DFT results

| Formula | Symmetry | Functional | Result |
|---|---|---|---|
| beta-magnesium diphosphate | C2/m, monoclinic | an optimally tuned hybrid (PBE-based) | computed energy difference ΔEg between the smallest direct and fundamental band gaps using the optimally tuned (OT) hybrid 0.26 eV; tuned short-range exact-exchange mixing parameter 36.8 %; ⟨r²⟩ − ⟨r⟩² of the Wannier function used for tuning 0.96 Å² |
| CaCu2S2 | P-3m1 | an optimally tuned hybrid (PBE-based, with a spin-orbit correction) | computed energy difference ΔEg between the smallest direct and fundamental band gaps using the optimally tuned (OT) hybrid 0.00 eV |
| tetragonal Cd3BeTe4 | I-42m, tetragonal | an optimally tuned hybrid (PBE-based, with a spin-orbit correction) | computed energy difference ΔEg between the smallest direct and fundamental band gaps using the optimally tuned (OT) hybrid 0.00 eV |
| α-aluminium hydride | - | an optimally tuned hybrid (PBE-based) | computed energy difference ΔEg between the smallest direct and fundamental band gaps using the optimally tuned (OT) hybrid 0.15 eV; tuned short-range exact-exchange mixing parameter 42.4 %; ⟨r²⟩ − ⟨r⟩² of the Wannier function used for tuning 1.16 Å² |